First-principles data

1. Rh5 Ta3 [Cmmm]: r²SCAN ε″ (interband, 0.5 eV) 54, ε″ (interband, 0.75 eV) 44, ε″ (interband, 1 eV) 41, ε″ (interband, 1.25 eV) 36, ε″ (interband, 1.5 eV) 29, ε″ (interband, 2 eV) 28
2. O8 P2 Sr1 Ti1 [C2/c]: r²SCAN α_h 7.13, average LO phonon energy 74 meV
3. Mo1 Se1 Te3 V1 [C2/m], atomically thin sheet, 1-layer-thick film: rVV10 cleaving energy 0.47 J m-2
4. FeB-type HfSi [Pnma]: TASK D(E) averaged from about 0.2 eV below to about 0.2 eV above E_F 0.184 states/eV per atom
5. glassy Si0.48Y0.36Al0.16O1.74: r2SCAN+rVV10 (remark: a learned potential made the glass) density ρ 3.62 g/cm3
6. Br2 Co2 Se1 Te1 [Pmm2]: r2SCAN+rVV10 maximum spin moment within an atomic sphere 0.57 Bohr magnetons
7. Er2O2S [P-3m1], electrons: r2SCAN with spin–orbit coupling Seebeck coefficient at 600 K and a carrier concentration of 1e+18 cm⁻³ -596 uV/K, Seebeck coefficient at 600 K and a carrier concentration of 1e+19 cm⁻³ -398 uV/K, Seebeck coefficient at 600 K and a carrier concentration of 1e+20 cm⁻³ -211 uV/K, Seebeck coefficient at 600 K and a carrier concentration of 1e+21 cm⁻³ -78 uV/K
8. InAlO3 [P63/mmc], interstitial O, in the growth that favours it most: r2SCAN with HSE06 band edges (remark: further charges may be stable) defect formation enthalpy with the Fermi energy at midgap 3.35 eV
9. AuIn2SbTe2 [I-4m2]: rev-vdW-DF2 lowest zone-center optical phonon frequency (negative if imaginary) 18.76 cm^-1
10. Mg2SiSe4 [Pnma], compare: mixture: PBEsol against the same mixture relaxed again PBEsol energy relative to the mixture of competing phases -42 meV/atom
11. Pb (110)/monolayer MoS2: r2SCAN+rVV10 unrelaxed W_sep 0.448 J m-2, interlayer distance 2.964 Å, contact work function 3.750 eV, E_vac(with sheet) − E_vac(without sheet) 0.776 eV
12. (001) Hf1 O2 surface [C2/m]: r²SCAN surface ionization energy 6.76 eV